Simulation summary

r2SCAN gives Rb2TlZrOF5 (I4mm) a mean electron effective mass of 1.80 electron masses.